Calculated properties

## Co3Ni2Rh (Fddd)
DFT-r2SCAN results
energy above hull: 30 meV/atom
cohesive energy: 4.82 eV/atom
states at Fermi level: 0.81 per eV per atom
unenhanced Sommerfeld coefficient: 11.40 mJ/(mol K²)
density: 9.69 g/cm³

## Sr5Cd2Sb5F (Cmcm)
r2SCAN+rVV10 results
energy above hull: 0.0 meV/atom
cohesive energy: 3.50 eV/atom
states at Fermi level: 0.06 per eV per atom
unenhanced Sommerfeld coefficient: 1.9 mJ/(mol K²)
density: 5.51 g/cm³
formation energy with spin-orbit coupling: -1.404 eV/atom